With PBEsol, we obtain for calcium monoaluminate (CaAl2O4) (space group P21/m, no. 11) a median energy of the optical transitions of 11.38 eV.